{"formula": "TaNb2P3", "sg": "P-6m2", "xc": "DFT-PBEsol", "volume of the conventional unit cell [Å³]": 93.28, "number of formula units Z": 1}
{"formula": "antifluorite Be2Si", "xc": "PET-OMAD-S (machine-learned potential)", "cell volume (Z = 4) [Å³]": 145.8}
{"formula": "CeIrGe3", "sg": "I4mm", "xc": "DFT-r2SCAN", "unit-cell volume (Z = 2) [Å³]": 196.5, "volume per atom [Å³]": 19.65}
{"formula": "Al10Si2O19", "sg": "Pm", "xc": "DFT-r2SCAN", "unit cell volume [Å³]": 346.6, "number of atoms in the cell": 31}
{"formula": "hexagonal HfB2", "xc": "PET-MAD-S 1.6 (machine-learned potential)", "cell volume [Å³]": 29.32, "number of atoms in the cell": 3}
{"formula": "w-BN", "sg": "P6_3mc", "xc": "DFT-r2SCAN", "conventional cell volume [Å³]": 23.60, "number of formula units Z": 2}
{"formula": "AgCuPO4", "sg": "P2_1/c", "xc": "DFT-r2SCAN", "volume of the unit cell (Z = 4) [Å³]": 327.6}
{"formula": "InGaS2", "sg": "P-6m2", "xc": "MACE-MPA-0+D3(BJ) (machine-learned potential)", "unit cell volume [Å³]": 192.7, "number of formula units Z": 2, "volume per atom [Å³]": 24.08}
{"formula": "W2ZrS5Te", "sg": "P3m1", "xc": "HSE06+D3(BJ)", "unit cell volume [Å³]": 171.1, "number of atoms in the cell": 9}
{"formula": "Ag2ClI", "sg": "P3m1", "xc": "DFT (LDA)", "volume of the conventional unit cell [Å³]": 111.9, "number of formula units Z": 1}
{"formula": "cubic Laves phase NbCr2", "xc": "r²SCAN+rVV10", "unit-cell volume [Å³]": 328.3, "number of atoms in the cell": 24}
{"formula": "Ca6AlFeO2", "sg": "Fm-3m", "xc": "DFT-r2SCAN", "cell volume V [Å³]": 897.1, "number of formula units Z": 4}